Simulation summary

Crystal & Space group & Method & Remark & Result \\
\hline
Na2NbSe3 & P-31m & r2SCAN+rVV10 & - & unit cell volume (Z = 2) 271.2 Å³ \\
Sn2NTe & Pmm2 & GGA-PBE & - & unit cell volume (4 atoms) 95.36 Å³; volume per atom 23.84 Å³ \\
GeSi6C & P3m1 & PET-OMAD-S (machine-learned potential) & - & unit cell volume (Z = 1) 141.5 Å³; volume per atom 17.68 Å³ \\
LiCuMg2Te2I2 & P-421m & HSE & - & unit cell volume 519.4 Å³; number of atoms in the cell 16; volume per atom 32.46 Å³ \\
MnGa4 & Im-3m & HSE & not the ground state & unit cell volume 174.2 Å³; number of atoms in the cell 10 \\
TlCd2O2(BO3) & Pbam & r²SCAN & - & unit cell volume 461.2 Å³; number of formula units Z 4 \\
Ti2WS2Se4 & P3m1 & r2SCAN+D3(BJ) & - & unit cell volume 190.4 Å³; number of atoms in the cell 9 \\
Sc3Ge7 & Cmmm & r²SCAN & - & unit cell volume 362.4 Å³; number of formula units Z 2 \\
Sr2InTaO6 & I4/m & r²SCAN & - & unit cell volume 268.6 Å³; number of formula units Z 2 \\
NiVTeS3 & P2/m & r2SCAN+rVV10 & - & unit cell volume 927.4 Å³; number of formula units Z 8; volume per atom 19.32 Å³ \\
ordered Hf0.5Zr0.5N & Pmma & GGA-PBEsol & - & unit cell volume (8 atoms) 92.64 Å³ \\
TiP2 & P4/nmm & r2SCAN+rVV10 & - & unit cell volume (6 atoms) 85.08 Å³ \\
Ga3AlN2Sb2 & Cm & GGA-PBEsol & - & unit cell volume 293.2 Å³; number of formula units Z 2 \\
hcp Cu & - & GGA-PBEsol & - & unit cell volume 22.73 Å³; number of atoms in the cell 2; volume per atom 11.36 Å³ \\
ScZrIr2 & Cmmm & r²SCAN & - & unit cell volume (8 atoms) 137.8 Å³; volume per atom 17.23 Å³ \\
Mg8Cd2SeS9 & P3m1 & r²SCAN & - & unit cell volume 470.8 Å³; number of formula units Z 1 \\
Hf2AlGe2 & P-3m1 & r²SCAN & - & unit cell volume 101.9 Å³; number of formula units Z 1; volume per atom 20.38 Å³ \\
GeSiCSn & P3m1 & GGA-PBEsol & - & unit cell volume 73.38 Å³; number of atoms in the cell 4; volume per atom 18.34 Å³ \\
SrPdSi & P63/mmc & r²SCAN & - & unit cell volume (6 atoms) 141.7 Å³ \\
Be6TeSe5 & Cm & GFN1-xTB (tight binding) & - & unit cell volume (Z = 2) 426.8 Å³ \\
Ca2AlSi & Amm2 & r²SCAN & - & unit cell volume (Z = 2) 208.1 Å³; volume per atom 26.02 Å³ \\
wurtzite AlP & - & GGA-PBE & - & unit cell volume (Z = 2) 83.74 Å³; volume per atom 20.93 Å³ \\
Sr2Zn3O5 & Immm & HSE & - & unit cell volume (20 atoms) 259.6 Å³; volume per atom 12.98 Å³ \\
Ta2Zr5 & I4/mmm & HSE & - & unit cell volume (Z = 2) 306.5 Å³; volume per atom 21.89 Å³ \\